Computed values

Ru3GaGe2 (P4/mmm) / r²SCAN / unit cell volume 81.24 Å³ / number of formula units Z 1